Computed values

tetragonal ScGeSbO₆ (P4₂nm); DFT (r2SCAN); field gradient Vzz (Sc): 2.72 ×10²¹ V/m²; field gradient's asymmetry (Sc): 0.12; quadrupole coupling size (Sc): 14.5 MHz; highest NQR line (Sc): 3.10 MHz; field gradient Vzz (Ge): -2.22 ×10²¹ V/m²; field gradient's asymmetry (Ge): 0.40
orthorhombic Hg₂PO₃F (Ibam); DFT (r2SCAN); field gradient Vzz (P): 7.12 ×10²¹ V/m²; field gradient's asymmetry (P): 0.23; field gradient Vzz (F): 16.6 ×10²¹ V/m²; field gradient's asymmetry (F): 0.03
orthorhombic Ti₆MnRh₅ (Cmmm); DFT (r2SCAN); field gradient Vzz (Mn): 0.97 ×10²¹ V/m²; field gradient's asymmetry (Mn): 0.47; quadrupole coupling size (Mn): 7.72 MHz; highest NQR line (Mn): 2.23 MHz
CaIrSn2 (Cmcm); DFT (r2SCAN); field gradient Vzz (Ca): -3.42 ×10²¹ V/m²; field gradient's asymmetry (Ca): 0.88; quadrupole coupling size (Ca): 3.37 MHz; highest NQR line (Ca): 0.663 MHz; field gradient Vzz (Sn): 15.3 ×10²¹ V/m²; field gradient's asymmetry (Sn): 0.26
monoclinic TlSrMnCl₅ (C2/c); r2SCAN+U+rVV10; field gradient Vzz (Mn): 1.73 ×10²¹ V/m²; field gradient's asymmetry (Mn): 0.85; quadrupole coupling size (Mn): 13.8 MHz; highest NQR line (Mn): 3.74 MHz
orthorhombic Ta₆NbW₅ (Immm); DFT (r2SCAN); field gradient Vzz (Nb): 1.33 ×10²¹ V/m²; field gradient's asymmetry (Nb): 0.78; quadrupole coupling size (Nb): 10.3 MHz; highest NQR line (Nb): 1.63 MHz
orthorhombic Cu₂HgSnTe₂Se₂ (Fmm2); r2SCAN+rVV10; field gradient Vzz (Te): 35.7 ×10²¹ V/m²; field gradient's asymmetry (Te): 0.89; field gradient Vzz (Se): 21.8 ×10²¹ V/m²; field gradient's asymmetry (Se): 0.36
orthorhombic Rb₂BaPbSb₂ (Pmc2₁); r2SCAN+rVV10; field gradient Vzz (Ba): 11.3 ×10²¹ V/m²; field gradient's asymmetry (Ba): 0.15; quadrupole coupling size (Ba): 64.6 MHz; highest NQR line (Ba): 32.4 MHz; field gradient Vzz (Pb): -21.4 ×10²¹ V/m²; field gradient's asymmetry (Pb): 0.10
BaBi2CuS4 (Cmcm); r2SCAN+rVV10; field gradient Vzz (Ba): -5.89 ×10²¹ V/m²; field gradient's asymmetry (Ba): 0.41; quadrupole coupling size (Ba): 33.6 MHz; highest NQR line (Ba): 17.3 MHz; field gradient Vzz (Bi): -47.0 ×10²¹ V/m²; field gradient's asymmetry (Bi): 0.08
Hf2CBi2 (R-3m); r2SCAN+rVV10; field gradient Vzz (Bi): -81.7 ×10²¹ V/m²; field gradient's asymmetry (Bi): 0.00; quadrupole coupling size (Bi): 834 MHz; highest NQR line (Bi): 139 MHz
monoclinic Fr₂Fe₂Cl₇ (Cm); r2SCAN+U+rVV10; field gradient Vzz (Fr): -11.0 ×10²¹ V/m²; field gradient's asymmetry (Fr): 0.53
monoclinic Sn₂OF₂ (P2₁/m); r2SCAN+rVV10; field gradient Vzz (O): 1.47 ×10²¹ V/m²; field gradient's asymmetry (O): 0.02; quadrupole coupling size (O): 0.911 MHz; highest NQR line (O): 0.273 MHz
rhombohedral YInS₂ (R3m); r2SCAN+rVV10; field gradient Vzz (Y): 1.46 ×10²¹ V/m²; field gradient's asymmetry (Y): 0.00; field gradient Vzz (In): -3.52 ×10²¹ V/m²; field gradient's asymmetry (In): 0.00; quadrupole coupling size (In): 65.6 MHz; highest NQR line (In): 10.9 MHz
rhombohedral Rb₃CeSc₃Se₈ (R-3m); r2SCAN+rVV10; field gradient Vzz (Rb): -5.91 ×10²¹ V/m²; field gradient's asymmetry (Rb): 0.62; quadrupole coupling size (Rb): 19.1 MHz; highest NQR line (Rb): 10.1 MHz; field gradient Vzz (Ce): 5.68 ×10²¹ V/m²; field gradient's asymmetry (Ce): 0.00
orthorhombic Ca₂PtGeSi₂ (Fmmm); DFT (r2SCAN); field gradient Vzz (Ge): -5.30 ×10²¹ V/m²; quadrupole coupling size (Ge): 25.1 MHz; highest NQR line (Ge): 4.19 MHz; field gradient Vzz (Si): -2.36 ×10²¹ V/m²
rhombohedral ordered Hf₀.₅Ti₀.₅C (R-3m); DFT (r2SCAN); field gradient Vzz (Hf): 2.19 ×10²¹ V/m²; field gradient's asymmetry (Hf): 0.00; quadrupole coupling size (Hf): 178 MHz; highest NQR line (Hf): 38.2 MHz; field gradient Vzz (Ti): -0.39 ×10²¹ V/m²; field gradient's asymmetry (Ti): 0.00
tetragonal BaPd₂InSb (P4/nmm); DFT (r2SCAN); field gradient Vzz (Ba): 2.31 ×10²¹ V/m²; field gradient's asymmetry (Ba): 0.00; quadrupole coupling size (Ba): 13.2 MHz; highest NQR line (Ba): 6.59 MHz; field gradient Vzz (In): 3.06 ×10²¹ V/m²; field gradient's asymmetry (In): 0.00
trigonal FeTiIrO₆ (P-31c); r2SCAN+U; field gradient Vzz (O): 7.76 ×10²¹ V/m²; field gradient's asymmetry (O): 0.48; quadrupole coupling size (O): 4.80 MHz; highest NQR line (O): 1.38 MHz
Rh6SiB3 (P21/m); DFT (r2SCAN); field gradient Vzz (Si): -2.78 ×10²¹ V/m²; field gradient's asymmetry (Si): 0.90
LiPb2RhO6 (P21/c); DFT (r2SCAN); field gradient Vzz (Rh): -2.62 ×10²¹ V/m²; field gradient's asymmetry (Rh): 0.93
tetragonal AgInSiSe₄ (I-4); r2SCAN+rVV10; field gradient Vzz (Ag): 1.40 ×10²¹ V/m²; field gradient's asymmetry (Ag): 0.00; field gradient Vzz (In): -0.84 ×10²¹ V/m²; field gradient's asymmetry (In): 0.00; quadrupole coupling size (In): 15.7 MHz; highest NQR line (In): 2.61 MHz
monoclinic YSnF₇ (P2₁); DFT (r2SCAN); field gradient Vzz (Y): 4.85 ×10²¹ V/m²; field gradient's asymmetry (Y): 0.66; field gradient Vzz (Sn): -2.44 ×10²¹ V/m²; field gradient's asymmetry (Sn): 0.81
orthorhombic Ge₂N₃H (Cmc2₁); DFT (r2SCAN); field gradient Vzz (Ge): -3.61 ×10²¹ V/m²; field gradient's asymmetry (Ge): 0.52; quadrupole coupling size (Ge): 17.1 MHz; highest NQR line (Ge): 2.79 MHz; field gradient Vzz (H): 3.50 ×10²¹ V/m²; field gradient's asymmetry (H): 0.16
Sc2IrSi2 (P4/mbm); DFT (r2SCAN); field gradient Vzz (Sc): -0.84 ×10²¹ V/m²; field gradient's asymmetry (Sc): 0.88; quadrupole coupling size (Sc): 4.44 MHz; highest NQR line (Sc): 0.873 MHz